* Pd8Sn2S in Immm: r²SCAN free-carrier plasma frequency 4.01 eV, √⟨v_F²⟩ 5.70 ×10⁵ m/s, ρλ 19.4 ×10⁻¹⁶ Ω m², plasma frequency along the direction where it is lowest 2.21 eV, largest intraband plasma frequency 5.68 eV, figure of merit ρλ along the optimal transport axis 10.4 ×10⁻¹⁶ Ω m²
* orthorhombic Ba2Pt4In3 in #64: r²SCAN free-carrier plasma frequency 3.20 eV, √⟨v_F²⟩ 4.85 ×10⁵ m/s, ρλ 25.1 ×10⁻¹⁶ Ω m², plasma frequency along the direction where it is lowest 3.07 eV, largest intraband plasma frequency 3.43 eV, figure of merit ρλ along the optimal transport axis 22.5 ×10⁻¹⁶ Ω m²